PET-MAD-S 1.6 (machine-learned potential) gives the CaPdPtGe2 (100) surface (P4/nmm) (6.5 Å film) a γ_surf of 1.00 J/m^2. HSE12s predicts that the Mg4PtCu (100) surface (I422) (9.6 Å film) (remark: doubtful: it includes the strain energy of another functional's geometry) has a γ_surf of 1.15 J/m^2. DFT (r2SCAN) predicts that the Ga3AlO6 (011) surface (P-1) (Ga-terminated, with O beneath) has a γ_surf of 1.18 J/m^2. DFT (r2SCAN) gives the InSn3Te4 (210) surface (P4/mmm) a γ_surf of 0.25 J/m^2. r2SCAN+U+rVV10 predicts that the Cr(HF2)3 (10-11) surface (R-3) has a γ_surf of 0.38 J/m^2. DFT (r2SCAN) predicts that the (100) surface of Sr2Ru2Ge2N (C2/m) (ending in half a plane of N over Sr) has a γ_surf of 1.14 J/m^2. DFT (r2SCAN) gives the Cu3Al (001) surface (P4/nmm) a γ_surf of 1.38 J/m^2. DFT (r2SCAN) predicts that the BaLaMgRuO6 (110) surface (I-4) (remark: may be polar) has a γ_surf of 1.30 J/m^2.